Formula	Symmetry	Method	Remark	Result
Zr₂CoNi	Amm2, #38	EAM (force field)	doubtful: it relaxed to a cell whose proportions differ from the given one's by over 8%	unit cell volume 128.1 Å³; number of formula units Z 2; volume per atom 16.02 Å³
AuCd	I213	DFT-r2SCAN	-	cell volume V (40 atoms) 799.6 Å³; volume per atom 19.99 Å³
C15 TaV2	Fd-3m	DFT-HSE06	-	unit-cell volume (Z = 8) 354.0 Å³
K4AmNb5O15	C2/m	DFT-r2SCAN	-	volume of the unit cell 642.0 Å³; number of atoms in the cell 50
HfPt₂S₄Se₂	P3̄m1, #164	r2SCAN+rVV10	-	volume of the conventional unit cell (9 atoms) 190.3 Å³
BiSCl	P3m1, #156	r2SCAN+D3(BJ)	-	conventional cell volume (3 atoms) 84.11 Å³
As₈SeS₅Te₆	Pm, #6	r2SCAN+D3(BJ)	-	volume of the unit cell 506.4 Å³; number of formula units Z 1; volume per atom 25.32 Å³
ordered Ba₀.₅Sr₀.₅LiSF	P4mm, #99	DFT-r2SCAN	-	cell volume 149.4 Å³; number of atoms in the cell 8; volume per atom 18.67 Å³